## CoYF7 (space group P21/c)
r²SCAN+U shifted to the HSE06 gap results
n(0): 1.69
high-frequency dielectric constant: 2.86
RI at 589 nm: 1.74
static electronic birefringence: 0.034
birefringence at a wavelength of 589 nm: 0.041
Abbe value: 20

## InBiO3 (space group C2/c)
r²SCAN shifted to the HSE06 gap results
n(0): 2.19
high-frequency dielectric constant: 4.78
RI at 589 nm: 2.26
static electronic birefringence: 0.061
birefringence at a wavelength of 589 nm: 0.075
Abbe value: 23

## winstanleyite (TiTe3O8)
r²SCAN shifted to the HSE06 gap results
n(0): 2.20
high-frequency dielectric constant: 4.83
RI at 589 nm: 2.28
Abbe value: 20
threshold energy for direct absorption of 1 per micrometer: 4.15 eV
calculated absorption onset relative to the band gap: 0.02 eV
expt.: refractive index = 2.34 (winstanleyite, at 589 nm)

## AlBe2LiS4 (space group I-42m)
r²SCAN shifted to the HSE06 gap results
n(0): 2.15
high-frequency dielectric constant: 4.61
RI at 589 nm: 2.21
static electronic birefringence: 0.011
birefringence at a wavelength of 589 nm: 0.013
Abbe value: 29